| crystal | symmetry | functional | result |
|---|---|---|---|
| Ta2HfNbCo6Ga2 | P3m1 | MACE-MPA-0 (machine-learned potential) | unit cell volume (Z = 1) 161.5 Å³; volume per atom 13.46 Å³ |
| Pd3PtSe4 | P4_2/m | r2SCAN meta-GGA | unit cell volume (Z = 2) 321.9 Å³; volume per atom 20.12 Å³ |
| Cs2NaCdAs2 | Ibam | r2SCAN+rVV10 | unit cell volume 783.8 Å³; number of atoms in the cell 24 |
| Pb2TiTcO6 | Pm | r2SCAN meta-GGA | unit cell volume 378.0 Å³; number of atoms in the cell 30 |